Simulation summary

| crystal | symmetry | method | result |
|---|---|---|---|
| Fe7Ta6 μ phase | - | r2SCAN meta-GGA | conventional cell volume (hexagonal axes, Z = 3) 556.9 Å³ |
| Ni2PtRu3W2 | Fmmm, No. 69 | PET-OMat-S (machine-learned potential) | cell volume V 441.2 Å³; number of formula units Z 4 |
| Ni6Hf5Mg | Immm, No. 71 | r2SCAN meta-GGA | unit-cell volume (24 atoms) 373.5 Å³ |
| MnFeCo6 | P4/mmm | DFT (PBEsol) | volume of the conventional unit cell (Z = 1) 83.01 Å³ |
| Na2IrO3 | C2/m | DFT (PBEsol) | unit-cell volume 271.6 Å³; number of formula units Z 4; volume per atom 11.32 Å³ |
| Zr2Y3N4 | P-3m1, No. 164 | OFR2 | volume of the conventional unit cell (9 atoms) 134.8 Å³ |
| NiLaAsO | P4/nmm, No. 129 | r2SCAN meta-GGA | cell volume (8 atoms) 139.4 Å³ |
| L12 PtNi3 | Pm-3m | EAM (force field) | unit cell volume 45.80 Å³; number of formula units Z 1 |